Calculated properties

orthorhombic Fe2Rh (Pmma); r2SCAN meta-GGA; total magnetization per formula unit: 7.00 μ_B
Pd2InAs (P4/mmm); r2SCAN meta-GGA; net moment per formula unit: 0.00 μB
orthorhombic Al2Se2Y5 (Cmce); r2SCAN meta-GGA; magnetic moment: 2.82 μB per formula unit
orthorhombic BiClMnS2 (Pnma); r2SCAN meta-GGA; total spin moment: 0.00 μB/formula unit